Simulation summary

| Crystal | Space group | Method | Heat of formation [eV per atom] |
|---|---|---|---|
| Tl(NO3)3·3H2O | R-3 | r²SCAN+rVV10 | -0.70 |
| KPu3Cl8 (potassium plutonium chloride) | Pm-3m | r²SCAN+rVV10 | -2.44 |
| AuAlO2 (gold aluminum oxide) | I-42d | N12 | -1.57 |
| Sc2MgC | P63/mmc | r²SCAN | -0.44 |
| Ag-Ga-Sn compound AgGaSn2 | P4/mmm | SCAN+rVV10 | 0.15 |
| La5RhSb2 (lanthanum rhodium antimonide) | Pnma | r²SCAN+rVV10 | -1.04 |
| Co2UN2 (cobalt uranium nitride) | P21/c | r²SCAN | -0.88 |
| Ta-Nb-Mo compound Ta2Nb3Mo4 | P-3m1 | r²SCAN | -0.16 |